Simulation summary

MgCd₂Te₃ (space group C2, #5), +1.5% shear strain between [100] and [010] by PET-MAD-S 1.6 (machine-learned potential) => total energy per atom referenced to zero strain 0.389 meV per atom, shear component of the stress tensor 0.260 GPa
SrRu₂O₆ (space group P3̄1m, #162), +1.5% biaxial strain in the (11-20) plane, other dimensions held by N12 => total energy per atom referenced to zero strain 3.344 meV per atom, average in-plane stress (tensile positive) 3.041 GPa